Computed values

HfZrO4 (space group P4/nbm), electrons; HSE06 with spin–orbit coupling; Seebeck coefficient S at T = 300 K and doping concentration 1e+18 cm⁻³: -468 μV/K; Seebeck coefficient S at T = 300 K and doping concentration 1e+19 cm⁻³: -274 μV/K; Seebeck coefficient S at T = 300 K and doping concentration 1e+20 cm⁻³: -106 μV/K; Seebeck coefficient S at T = 300 K and doping concentration 1e+21 cm⁻³: -26 μV/K
Ag3Sc(PO4)2 (space group C2/m), electrons; HSE06 with spin–orbit coupling; Seebeck coefficient S at T = 300 K and doping concentration 1e+18 cm⁻³: -432 μV/K; Seebeck coefficient S at T = 300 K and doping concentration 1e+19 cm⁻³: -239 μV/K; Seebeck coefficient S at T = 300 K and doping concentration 1e+20 cm⁻³: -84 μV/K; Seebeck coefficient S at T = 300 K and doping concentration 1e+21 cm⁻³: -20 μV/K
Ag1 Ge1 Nb1 O5 (space group C2/c), holes in the valence band; HSE06 with spin–orbit coupling (remark: The holes are so heavy that they may hop rather than move in bands, which the calculation assumes); Seebeck coefficient S at T = 300 K and doping concentration 1e+18 cm⁻³: 757 μV/K; Seebeck coefficient S at T = 300 K and doping concentration 1e+19 cm⁻³: 559 μV/K; Seebeck coefficient S at T = 300 K and doping concentration 1e+20 cm⁻³: 361 μV/K; Seebeck coefficient S at T = 300 K and doping concentration 1e+21 cm⁻³: 164 μV/K
Cl8 Hg2 Pd1 Rb2 (space group C2/m), negative charge carriers (e⁻); r2SCAN with spin–orbit coupling; Seebeck coefficient S at T = 300 K and doping concentration 1e+18 cm⁻³: -699 μV/K; Seebeck coefficient S at T = 300 K and doping concentration 1e+19 cm⁻³: -501 μV/K; Seebeck coefficient S at T = 300 K and doping concentration 1e+20 cm⁻³: -301 μV/K; Seebeck coefficient S at T = 300 K and doping concentration 1e+21 cm⁻³: -91 μV/K
Cu1 Er1 Pb1 (space group P6₃mc), holes in the valence band; r2SCAN with spin–orbit coupling (remark: The undoped crystal's own electrons and holes change the coefficient by 10 μV/K or more up to 10²⁰ per cm³ at 300 K, up to 10²¹ at 600 K and up to 10²¹ at 900 K, and the second set's often at heavier doping and lower temperature too. Those values, of which some even have their sign reversed, hang on the overlap, and on giving electrons and holes the same relaxation time. r2SCAN can close a real gap. In the DFT code and without spin-orbit coupling, HSE06 gives these bands no gap); Seebeck coefficient S at T = 300 K and doping concentration 1e+18 cm⁻³: -14 μV/K; Seebeck coefficient S at T = 300 K and doping concentration 1e+19 cm⁻³: -14 μV/K; Seebeck coefficient S at T = 300 K and doping concentration 1e+20 cm⁻³: -15 μV/K; Seebeck coefficient S at T = 300 K and doping concentration 1e+21 cm⁻³: 5 μV/K
O6 Pb2 Ti1 Zr1 (space group Cm), negative charge carriers (e⁻); HSE06 with spin–orbit coupling; Seebeck coefficient S at T = 300 K and doping concentration 1e+18 cm⁻³: -491 μV/K; Seebeck coefficient S at T = 300 K and doping concentration 1e+19 cm⁻³: -295 μV/K; Seebeck coefficient S at T = 300 K and doping concentration 1e+20 cm⁻³: -122 μV/K; Seebeck coefficient S at T = 300 K and doping concentration 1e+21 cm⁻³: -37 μV/K
B1 TiC, negative charge carriers (e⁻); HSE06 with spin–orbit coupling; Seebeck coefficient S at T = 300 K and doping concentration 1e+18 cm⁻³: -3 μV/K; Seebeck coefficient S at T = 300 K and doping concentration 1e+19 cm⁻³: -3 μV/K; Seebeck coefficient S at T = 300 K and doping concentration 1e+20 cm⁻³: -3 μV/K; Seebeck coefficient S at T = 300 K and doping concentration 1e+21 cm⁻³: -3 μV/K
Cs2TiF6 (space group Fm-3m), holes; HSE06 with spin–orbit coupling (remark: The holes are so heavy that they may hop rather than move in bands, which the calculation assumes); Seebeck coefficient S at T = 300 K and doping concentration 1e+18 cm⁻³: 868 μV/K; Seebeck coefficient S at T = 300 K and doping concentration 1e+19 cm⁻³: 670 μV/K; Seebeck coefficient S at T = 300 K and doping concentration 1e+20 cm⁻³: 471 μV/K; Seebeck coefficient S at T = 300 K and doping concentration 1e+21 cm⁻³: 272 μV/K
O8 Sr1 V2 Zr1 (space group C2/m), holes in the valence band; r2SCAN with spin–orbit coupling; Seebeck coefficient S at T = 300 K and doping concentration 1e+18 cm⁻³: 633 μV/K; Seebeck coefficient S at T = 300 K and doping concentration 1e+19 cm⁻³: 435 μV/K; Seebeck coefficient S at T = 300 K and doping concentration 1e+20 cm⁻³: 242 μV/K; Seebeck coefficient S at T = 300 K and doping concentration 1e+21 cm⁻³: 92 μV/K
F6 Ga1 In1 Mg1 (space group P312), negative charge carriers (e⁻); r2SCAN with spin–orbit coupling; Seebeck coefficient S at T = 300 K and doping concentration 1e+18 cm⁻³: -588 μV/K; Seebeck coefficient S at T = 300 K and doping concentration 1e+19 cm⁻³: -391 μV/K; Seebeck coefficient S at T = 300 K and doping concentration 1e+20 cm⁻³: -201 μV/K; Seebeck coefficient S at T = 300 K and doping concentration 1e+21 cm⁻³: -62 μV/K
C₄H₆AgN₃O₃S (space group P1̄), negative charge carriers (e⁻); HSE06 with spin–orbit coupling; Seebeck coefficient S at T = 300 K and doping concentration 1e+18 cm⁻³: -592 μV/K; Seebeck coefficient S at T = 300 K and doping concentration 1e+19 cm⁻³: -394 μV/K; Seebeck coefficient S at T = 300 K and doping concentration 1e+20 cm⁻³: -203 μV/K; Seebeck coefficient S at T = 300 K and doping concentration 1e+21 cm⁻³: -47 μV/K
Ba3 S1 Te2 (space group P3̄m1), negative charge carriers (e⁻); HSE06 with spin–orbit coupling; Seebeck coefficient S at T = 300 K and doping concentration 1e+18 cm⁻³: -491 μV/K; Seebeck coefficient S at T = 300 K and doping concentration 1e+19 cm⁻³: -296 μV/K; Seebeck coefficient S at T = 300 K and doping concentration 1e+20 cm⁻³: -121 μV/K; Seebeck coefficient S at T = 300 K and doping concentration 1e+21 cm⁻³: -29 μV/K
Ba2GeSe2S2 (space group P21/m), holes; HSE06 with spin–orbit coupling; Seebeck coefficient S at T = 300 K and doping concentration 1e+18 cm⁻³: 495 μV/K; Seebeck coefficient S at T = 300 K and doping concentration 1e+19 cm⁻³: 300 μV/K; Seebeck coefficient S at T = 300 K and doping concentration 1e+20 cm⁻³: 132 μV/K; Seebeck coefficient S at T = 300 K and doping concentration 1e+21 cm⁻³: 30 μV/K
α-GaPO₄, negative charge carriers (e⁻); HSE06 with spin–orbit coupling; Seebeck coefficient S at T = 300 K and doping concentration 1e+18 cm⁻³: -403 μV/K; Seebeck coefficient S at T = 300 K and doping concentration 1e+19 cm⁻³: -213 μV/K; Seebeck coefficient S at T = 300 K and doping concentration 1e+20 cm⁻³: -69 μV/K
As1 Bi1 S3 (space group Pnma), negative charge carriers (e⁻); r2SCAN with spin–orbit coupling (remark: The undoped crystal's own electrons and holes change the coefficient by 10 μV/K or more up to 10¹⁸ per cm³ at 900 K, and the second set's often at heavier doping and lower temperature too. Those values hang on the gap, and on giving electrons and holes the same relaxation time. r2SCAN usually makes a gap too narrow. HSE06 gives these bands a gap of 1.29 eV); Seebeck coefficient S at T = 300 K and doping concentration 1e+18 cm⁻³: -464 μV/K; Seebeck coefficient S at T = 300 K and doping concentration 1e+19 cm⁻³: -270 μV/K; Seebeck coefficient S at T = 300 K and doping concentration 1e+20 cm⁻³: -102 μV/K; Seebeck coefficient S at T = 300 K and doping concentration 1e+21 cm⁻³: -17 μV/K
Ba1 Nb4 O11 (space group P6₃22), holes in the valence band; r2SCAN with spin–orbit coupling; Seebeck coefficient S at T = 300 K and doping concentration 1e+18 cm⁻³: 680 μV/K; Seebeck coefficient S at T = 300 K and doping concentration 1e+19 cm⁻³: 484 μV/K; Seebeck coefficient S at T = 300 K and doping concentration 1e+20 cm⁻³: 302 μV/K; Seebeck coefficient S at T = 300 K and doping concentration 1e+21 cm⁻³: 162 μV/K